compound, symmetry, system, theory, remark, result
hexagonal GaN, -, point defect Ruᵢ, r2SCAN with HSE06 band edges, -, emission FWHM at 300 K for hole capture in charge state +1 0.58 eV
zircon-type LuVO4, I41/amd, Lu vacancy, r2SCAN with HSE06 band edges, further charges may be stable, emission linewidth at 300 K for electron capture by the -2 charge state 0.53 eV
Ga₂GeSe, I4̄2d, point defect Se_Ga, r2SCAN with HSE06 band edges, -, emission linewidth at 300 K for electron capture by the 0 charge state 0.23 eV
rhombohedral SbI3, R-3, interstitial Sb, r2SCAN+rVV10 with HSE06 band edges, further charges may be stable, emission FWHM at 300 K for hole capture in charge state +2 0.48 eV
Na₃BP₂, P2₁/c, "point defect V_P, 4e (0.45, 0.06, 0.73)", r2SCAN with HSE06 band edges, further charges may be stable, emission FWHM at 300 K for hole capture in charge state 0 0.42 eV
Sm2O2(CN2), P-3m1, S on N's site, r2SCAN with HSE06 band edges, further charges may be stable, emission FWHM at 300 K for hole capture in charge state 0 0.90 eV
AlF3, Cmcm, "S on F's site, site 16h at 0.18 0.11 0.53", r2SCAN with HSE06 band edges, further charges may be stable, emission FWHM at 300 K for hole capture in charge state -1 0.79 eV
Ca₅Ga₆O₁₄, Cmc2₁, "point defect N_O, site multiplicity 8, Wyckoff letter b, coordinates 0.13, 0.12, 0.38", r2SCAN with HSE06 band edges, further charges may be stable, emission FWHM at 300 K for hole capture in charge state -1 0.64 eV
Ca6Bi2AsP, P21/c, Bi vacancy, r2SCAN+rVV10 with HSE06 band edges, -, emission FWHM at 300 K for hole capture in charge state +1 0.31 eV
Ca₃Al₂N₄, C2/c, "point defect Al_Ca, 4e (0, 0.1, 0.25)", r2SCAN with HSE06 band edges, -, emission FWHM at 300 K for hole capture in charge state 0 0.62 eV
TaI₂Cl₃, P1̄, point defect W_Ta, r2SCAN+rVV10 with HSE06 band edges, -, emission linewidth at 300 K for electron capture by the +1 charge state 0.28 eV
β-NaFeO2-type MgSnN₂, -, "point defect C_N, at (0.08, 0.62, 0.38), Wyckoff 4a", r2SCAN with HSE06 band edges, -, emission FWHM at 300 K for hole capture in charge state -1 0.41 eV
La₆WO₁₂, R3̄, point defect Co_W, r2SCAN with HSE06 band edges, further charges may be stable, emission linewidth at 300 K for electron capture by the -1 charge state 0.50 eV
Ba₂SiSe₄, P2₁/m, point defect P_Si, r2SCAN+rVV10 with HSE06 band edges, further charges may be stable, emission FWHM at 300 K for hole capture in charge state -1 0.47 eV
In₄Sn₃O₁₂, P1, "point defect Cr_Sn, at (0.4, 0.69, 0.86), Wyckoff 1a", r2SCAN with HSE06 band edges, -, emission FWHM at 300 K for hole capture in charge state +1 0.54 eV
KAgO, I4/mmm, point defect V_Ag, r2SCAN with HSE06 band edges, -, emission linewidth at 300 K for electron capture by the 0 charge state 0.36 eV
low clinoenstatite MgSiO₃, -, "point defect Mg_Si, 4e (0.05, 0.16, 0.82)", r2SCAN with HSE06 band edges, -, emission linewidth at 300 K for electron capture by the -1 charge state 0.74 eV
Sr4Se3S, P4/mmm, "N on Se's site, site 2g at 0 0 0.25", r2SCAN+rVV10 with HSE06 band edges, -, emission linewidth at 300 K for electron capture by the 0 charge state 0.44 eV
Tl₂GeSe₃, P1̄, "point defect Ge_Se, lattice site 2i, frac. coords [0.48, 0.6, 0.74]", r2SCAN+rVV10 with HSE06 band edges, further charges may be stable, emission linewidth at 300 K for electron capture by the +1 charge state 0.27 eV
SbO(AsO4), P212121, interstitial As, r2SCAN with HSE06 band edges, further charges may be stable, emission linewidth at 300 K for electron capture by the +2 charge state 0.71 eV
Tb3WO6(BO3), P63, Nb on W's site, r2SCAN with HSE06 band edges, further charges may be stable, emission linewidth at 300 K for electron capture by the 0 charge state 0.69 eV
Ca₂SnO₄, Pbam, point defect Li_Ca, r2SCAN with HSE06 band edges, -, emission linewidth at 300 K for electron capture by the 0 charge state 0.64 eV
Sr₂ZnMoO₆, I4/m, point defect V_Mo, r2SCAN with HSE06 band edges, -, emission FWHM at 300 K for hole capture in charge state -2 0.42 eV
Ta₆O₁₃(TeO₃)₂, P6₃/m, point defect V_Te, r2SCAN+rVV10 with HSE06 band edges, -, emission linewidth at 300 K for electron capture by the +2 charge state 0.75 eV